Calculated properties

1. LaIn2 (space group Imma): r2SCAN meta-GGA net magnetic moment 0.38 μB/formula unit
2. ScFe₄Ge₆ (space group Fmm2, No. 42): r2SCAN meta-GGA magnetic moment 0.00 μB per formula unit
3. Ti₃RuCu₄ (space group P4/mmm, No. 123): r2SCAN meta-GGA magnetic moment 0.16 μB per formula unit
4. Li6TiW(O2)8 (space group C2/m): r2SCAN meta-GGA net magnetisation 1.75 μB per formula unit
5. chalcopyrite AgGaTe₂: r2SCAN0 magnetic moment per formula unit 0.00 μB
6. Na3InCl6 (space group P-31c): r2SCAN+rVV10 M_tot per f.u. 0.00 μB
7. Lu2In3P5 (space group R3m): r2SCAN+rVV10 total spin moment 0.00 μB/formula unit
8. antiperovskite Sc3InB (space group Pm-3m): GGA-PBEsol net magnetic moment 0.00 μB per formula unit
9. NaLi₂PuCl₆ (space group R3, No. 146): r2SCAN+U magnetic moment 5.0 μB per formula unit
10. Li2CrCl4 (space group Cmmm): r2SCAN+rVV10 net moment per formula unit 0.00 μB
11. Rh₃CdB (space group Pm-3m, No. 221): GGA-PBE magnetic moment 0.00 μB per formula unit
12. Nb₂Se₂S (space group P2₁/m, No. 11): r2SCAN+rVV10 magnetic moment 0.00 μB per formula unit
13. cubic Laves phase LaRu₂: r2SCAN meta-GGA (remark: the magnetic order is undecided) total spin moment per formula unit 0.35 μB
14. CoPd₄Ni₂Ag (space group P4mm, No. 99): GGA-PBEsol (remark: another spin order may be lower) net magnetisation 4.64 μB per formula unit
15. Gd₂ScInO (space group P4/mmm, No. 123): HSEsol (remark: not the ground state) total magnetic moment 15.08 μB/formula unit
16. GdAlO3 (space group Pm-3m): GGA-PBEsol (remark: other calculations of this phase find no net moment) total spin moment 7.0 μB/formula unit